{"formula": "Na2Se2", "sg": "P63/mmc", "case": "at 300 K", "xc": "r²SCAN+rVV10", "κ_lat (a axis) [W m⁻¹ K⁻¹]": 1.5, "lattice thermal conductivity κ_l in the b direction [W m⁻¹ K⁻¹]": 1.5, "lattice thermal conductivity κ_l in the c direction [W m⁻¹ K⁻¹]": 1.1}
{"formula": "Ba3Ge6O9N4", "sg": "P3", "case": "at 300 K", "xc": "r2SCAN", "lattice heat conductivity [W m⁻¹ K⁻¹]": 1.6, "isotopically pure lattice thermal conductivity [W m⁻¹ K⁻¹]": 1.6, "κ_ph with boundary scattering for 100 nm grains [W m⁻¹ K⁻¹]": 1.3, "lattice thermal diffusivity α_L [mm²/s]": 0.83, "volumetric specific heat at constant volume [MJ/(m³ K)]": 1.97, "heat-capacity-weighted anharmonic phonon linewidth as a percentage of frequency": 2.9}
{"formula": "BaY2S4", "sg": "Pnma", "case": "at 600 K", "xc": "r²SCAN+rVV10", "κ_lat (a axis) [W m⁻¹ K⁻¹]": 1.4, "lattice thermal conductivity κ_l in the b direction [W m⁻¹ K⁻¹]": 2.6, "lattice thermal conductivity κ_l in the c direction [W m⁻¹ K⁻¹]": 1.4}
{"formula": "KNaTiO3", "sg": "C2/c", "case": "at 300 K", "xc": "r2SCAN", "κ_lat (a axis) [W m⁻¹ K⁻¹]": 3.2, "lattice thermal conductivity κ_l in the b direction [W m⁻¹ K⁻¹]": 3.0, "lattice thermal conductivity κ_l in the c direction [W m⁻¹ K⁻¹]": 6.1}
{"formula": "β-CrAsO4", "case": "at 600 K", "xc": "r²SCAN+U", "lattice heat conductivity [W m⁻¹ K⁻¹]": 8.1, "isotopically pure lattice thermal conductivity [W m⁻¹ K⁻¹]": 8.1, "κ_ph with boundary scattering for 100 nm grains [W m⁻¹ K⁻¹]": 5.8, "lattice thermal diffusivity α_L [mm²/s]": 2.5, "volumetric specific heat at constant volume [MJ/(m³ K)]": 3.30, "heat-capacity-weighted anharmonic phonon linewidth as a percentage of frequency": 2.5}
{"formula": "La3Au3Bi4", "sg": "I-43d", "case": "at 600 K", "xc": "r²SCAN+rVV10", "lattice heat conductivity [W m⁻¹ K⁻¹]": 0.83, "isotopically pure lattice thermal conductivity [W m⁻¹ K⁻¹]": 0.83, "κ_ph with boundary scattering for 100 nm grains [W m⁻¹ K⁻¹]": 0.63, "lattice thermal diffusivity α_L [mm²/s]": 0.55, "volumetric specific heat at constant volume [MJ/(m³ K)]": 1.50, "heat-capacity-weighted anharmonic phonon linewidth as a percentage of frequency": 3.2}
{"formula": "delafossite AgFeO2", "sg": "R-3m", "case": "at 300 K", "xc": "r²SCAN+U", "κ_lat (a axis) [W m⁻¹ K⁻¹]": 17, "lattice thermal conductivity κ_l in the b direction [W m⁻¹ K⁻¹]": 17, "lattice thermal conductivity κ_l in the c direction [W m⁻¹ K⁻¹]": 27}
{"formula": "BaDyCuTe3", "sg": "Cmcm", "case": "at 300 K", "xc": "r²SCAN+rVV10", "lattice heat conductivity [W m⁻¹ K⁻¹]": 1.6, "isotopically pure lattice thermal conductivity [W m⁻¹ K⁻¹]": 1.6, "κ_ph with boundary scattering for 100 nm grains [W m⁻¹ K⁻¹]": 1.2, "lattice thermal diffusivity α_L [mm²/s]": 1.2, "volumetric specific heat at constant volume [MJ/(m³ K)]": 1.32, "heat-capacity-weighted anharmonic phonon linewidth as a percentage of frequency": 2.4}